Q: What does r²SCAN give for Cs2Hg3ZnF12 in R-3m, no. 166?
A: The energy above the hull (EAH) is 35 meV atom⁻¹, the crystal binding energy relative to isolated atoms is 2.77 eV atom⁻¹, the density of states at the Fermi energy is 0.25 per eV per atom, the bare Sommerfeld coefficient is 10.8 mJ/(mol K²), the volumetric mass density is 5.62 g/cm³ and the formation energy with SOC is -1.954 eV atom⁻¹.

Q: What does r²SCAN give for CaY2Al6 in P6/mmm, no. 191?
A: The energy above the hull (EAH) is 64 meV atom⁻¹, the crystal binding energy relative to isolated atoms is 3.99 eV atom⁻¹, the density of states at the Fermi energy is 0.38 per eV per atom, the bare Sommerfeld coefficient is 8.10 mJ/(mol K²) and the volumetric mass density is 3.27 g/cm³.

Q: What does PBEsol+DMFT give for VNi2Si3 in Ibam, no. 72?
A: The Sommerfeld parameter γ is 9.066 mJ/(mol K²).

Task: estimate the r²SCAN result for Ca2P2Se6 in P21/c, no. 14.
Answer: lattice vibrational entropy at 50 K 50 J/(mol K), lattice vibrational entropy at 100 K 136 J/(mol K), lattice vibrational entropy at 200 K 264 J/(mol K), lattice vibrational entropy at 298 K 352 J/(mol K), lattice vibrational entropy at 600 K 517 J/(mol K) and lattice vibrational entropy at 1000 K 643 J/(mol K)

Task: estimate the r²SCAN result for Li2BaSi in Pmmn, no. 59.
Answer: energy above the hull (EAH) 0.0 meV atom⁻¹, crystal binding energy relative to isolated atoms 2.81 eV atom⁻¹, density of states at the Fermi energy 0.08 per eV per atom, bare Sommerfeld coefficient 0.76 mJ/(mol K²) and volumetric mass density 3.01 g/cm³
Measurements on Li2BaSi (Pmmn) find a density of 2.95 g/cm³ (experimental).

Task: estimate the r²SCAN result for Ca2PtAu in P21/m, no. 11.
Answer: energy above the hull (EAH) 0.0 meV atom⁻¹, crystal binding energy relative to isolated atoms 4.25 eV atom⁻¹, density of states at the Fermi energy 0.34 per eV per atom, bare Sommerfeld coefficient 3.16 mJ/(mol K²), volumetric mass density 8.21 g/cm³ and formation energy with SOC -0.901 eV atom⁻¹

Q: What does r²SCAN+rVV10 give for CuNi2Te3 in P21/m, no. 11?
A: The energy above the hull (EAH) is 75 meV atom⁻¹, the crystal binding energy relative to isolated atoms is 3.70 eV atom⁻¹, the density of states at the Fermi energy is 0.53 per eV per atom, the bare Sommerfeld coefficient is 7.44 mJ/(mol K²), the volumetric mass density is 7.38 g/cm³ and the formation energy with SOC is -0.116 eV atom⁻¹.

Q: What does PBEsol+DMFT give for SrOsFeS6 in P-31m?
A: The Sommerfeld parameter γ is 19.647 mJ/(mol K²).